When strontium carbide (C2/m, #12) is calculated with PBEsol, the E − E(P-1, form 1) is -5.150 meV/atom.